Al₂Cu₄Y in I4/mmm | AM05 | density of states within about 0.2 eV of the Fermi level 0.378 states/eV per atom
NiO₂Rb₃ in P4₂/mnm, spins ferromagnetic | SCAN | net magnetic moment 0.17 μB/atom
C₁₄H₈S₂ in P2₁/c | r2SCAN+rVV10 | elastic constant (C11) 38.1 GPa | elastic constant (C12) 5.5 GPa | elastic constant (C13) 6.9 GPa | elastic constant (C22) 17.2 GPa | elastic constant (C23) 11.2 GPa | elastic constant (C33) 13.8 GPa
Pt₃Ru₂V₃ in Immm | DFT (r2SCAN) | states at Fermi level with spin-orbit coupling 0.81 per eV per atom | cohesive energy with spin-orbit coupling 5.63 eV/atom